| Compound | Space group | Theory | c$_{33}$ [GPa] | c$_{44}$ [GPa] | Poisson's ratio (Voigt–Reuss–Hill average) |
|---|---|---|---|---|---|
| BaTl2Se2O8 | R-3m | PBEsol | 53.86 | 12.26 | 0.400 |